Formula, Symmetry, System, measured, Method, Remark, Result
AuPd9Ca3B2, "P-3m1, #164", -, -, r²SCAN, -, mean Ca Bader volume 13.7 Å³; mean Pd Bader volume 20.6 Å³; mean Au Bader volume 25.2 Å³; mean B Bader volume 6.2 Å³
Ni2Mg7CaO10, "C2/m, #12", -, -, r2SCAN+U+rVV10, -, incompressibility 169 GPa
CdCa2O3, "P-3m1, #164", -, -, G0W0+BSE, -, real part of the complex refractive index at 589 nm with excitonic effects 2.104
In2CdMg, "F-43m, #216", -, -, "r2SCAN+rVV10, from the Fermi surface", -, average plasma frequency 9.08 eV
VKCl6, "F-43m, #216", -, -, SevenNet-0 (machine-learned potential), -, incompressibility 9 GPa
ZnS(110) (F-43m) on top of KAs(001) (P212121), -, -, -, r2SCAN+rVV10 with HSE06 band edges, -, valence-band offset (film minus the substrate) -2.74 eV; conduction-band offset (film minus the substrate) -0.68 eV
SnAu2Sr2, "P4/mbm, #127", -, -, r2SCAN+rVV10, -, magnetic moment 0.00 Bohr magnetons per atom
RuFeTaSc, "P4mm, #99", -, -, r2SCAN+SOC, -, anisotropy constant K 0.27 MJ/m³; magnetocrystalline anisotropy (MCA) 0.10 meV per magnetic atom
InS(010) (Pnnm) on top of AgInSe2(110) (I-42d), -, -, -, r2SCAN+rVV10 with HSE06 band edges, -, valence-band offset (film minus the substrate) -0.13 eV; conduction-band offset (film minus the substrate) 0.87 eV
TaCu3Se2S2, "Cmm2, #35", -, -, r²SCAN, -, vibrational frequency with the highest IR intensity 405 cm^-1; maximum IR mode intensity 144 km/mol; summed IR intensity ΣI_IR 323 km/mol; highest infrared-active longitudinal optical mode frequency 415 cm^-1
KGW, "C2/c, #15", "(11-2) slab, terminated by 2 O over O, from the bulk band edges", -, HSE06, -, surface ionization potential 8.26 eV
MgPSe3/GaTe vdW heterojunction, -, -, -, r2SCAN+rVV10 with HSE06 band edges, -, conduction-band offset (top layer minus the bottom layer) -0.056 eV
SnCd31Se24S8, "Cm, #8", -, -, HSEsol, -, formation energy from the elements -0.70 eV atom⁻¹
RuAl2(101) (Fddd) on top of ZnSiN2(010) (Pna21), -, -, -, r2SCAN+rVV10, -, ideal work of separation 2.47 J/m2; minimum atom–atom distance between film and substrate 1.96 angstrom; interfacial dipole 0.22 eV
MgHgPtO4, Imma, -, -, r2SCAN shifted to the HSE06 gap, -, calculated absorption onset relative to the band gap 0.64 eV; direct absorption edge (α = 10 μm⁻¹) 3.38 eV; α at 589 nm (direct transitions only) 0.00 per μm; ideal solar cell efficiency for a 0.5 μm thick absorber with direct absorption only 4.1 %
Ti2AlN(0001) (P63/mmc) on top of GaTe(20-1) (C2/m), -, -, -, r2SCAN+rVV10, this method failed a lab check: work of separation, ideal work of separation 2.13 J/m2
SnPuBr6, "C2/m, #12", -, -, r2SCAN+rVV10 shifted to the HSE06 gap, -, long-wavelength refractive index 3.23; optical dielectric constant 10.4; refractive index at a wavelength of 589 nm 2.16; optical anisotropy Δn in the long-wavelength limit 2.214; birefringence Δn at 589 nm 0.100; direct absorption edge (α = 1 μm⁻¹) 0.61 eV
Re2Mo10ThPbSe6S10, "P-1, #2", -, -, r²SCAN, -, G 48 GPa; Young's modulus (Y) 123 GPa
SnGaBaH, "P3m1, #156", -, -, r2SCAN+SOC, "The undoped crystal's own electrons and holes change the coefficient by 10 μV/K or more up to 10¹⁸ per cm³ at 600 K and up to 10¹⁹ at 900 K, and the second set's often at heavier doping and lower temperature too. Those values hang on the gap, and on giving electrons and holes the same relaxation time. r2SCAN usually makes a gap too narrow. HSE06 gives these bands a gap of 0.69 eV", 300 K intrinsic carrier concentration 2.3e+14 cm^-3; 600 K intrinsic carrier concentration 7.7e+16 cm^-3; 900 K intrinsic carrier concentration 1.1e+18 cm^-3
SnCe2Cs2S6, "C2/m, #12", -, -, r2SCAN+rVV10, -, Cs-site V_zz -11.9 ×10²¹ V/m²; (V_xx − V_yy)/V_zz at the Cs site 0.22; absolute value of eQV_zz/h at the cesium nucleus 0.988 MHz; highest-frequency Cs NQR line 0.211 MHz; Sn-site V_zz -1.45 ×10²¹ V/m²; (V_xx − V_yy)/V_zz at the Sn site 0.16
In5Cu2Y, "Immm, #71", -, -, r²SCAN, -, worst-axis resistivity scaling figure of merit ρ_0 × λ 24.6 ×10⁻¹⁶ Ω m²
Zr2NbCN2, P-3m1, -, -, optB88-vdW, -, DOS near E_F (about ±0.2 eV) 0.316 states/eV per atom
Sr3Ca2Ag4, C2/m, -, -, r²SCAN, "metallic, and in good metals electrons carry most of the heat", K/G 2.43; longitudinal acoustic velocity 2.99 km/s; S-wave velocity V_S 1.54 km/s; mean sound velocity v_m 1.73 km/s; characteristic Debye temperature Θ 162 K; minimum lattice thermal conductivity 0.33 W/(m K)
RbCs2Ge2Cl7, "C2/m, #12", -, -, HSE06, -, calculated direct gap E_g^dir 2.59 eV; calculated SOC-corrected band gap 2.52 eV
In2CdNa3O6, "C2/m, #12", -, -, r²SCAN, -, formation energy from the elements -1.62 eV atom⁻¹
InZn2SbO6, "R3, #146", -, -, r²SCAN, -, Zn 3d orbital occupancy per atom 9.9; Zn 3d-band center vs. VBM (occupied states) -4.15 eV; In 5s orbital occupancy per atom 0.5; In 5s-band center vs. VBM (occupied states) -5.20 eV; In 5p orbital occupancy per atom 0.7; In 5p-band center vs. VBM (occupied states) -3.75 eV
RbKAs, R-3m, (01-15) surface, -, r²SCAN, -, surface formation energy 0.28 J/m2
Ge2TeSe, "R3m, #160", "tellurium antisite on the germanium site, site 3a at 0 0 0.17, in the growth that favours it most", -, r2SCAN+rVV10 with HSE06 band edges, further charges may be stable, energy of defect formation with the Fermi level at the gap centre 0.24 eV
Si(110) covered by YAs, -, -, -, r²SCAN, -, specific interface energy γ_i 1.22 J/m2
YCo2Ge2, I4/mmm, (001) surface, -, r²SCAN, -, surface formation energy 1.45 J/m2
SrPdAlSi2, I-4m2, -, -, r²SCAN, -, mean Sr Bader volume 17.3 Å³; mean Pd Bader volume 21.5 Å³; mean Al Bader volume 8.0 Å³; mean Si Bader volume 23.2 Å³
sodium germanate, "Cmc21, #36", -, density 3.31 g/cm³ (295 K), r²SCAN, -, hull distance 0.0 meV/atom; crystal binding energy relative to isolated atoms 4.37 eV atom⁻¹; mass per unit volume 3.36 g cm⁻³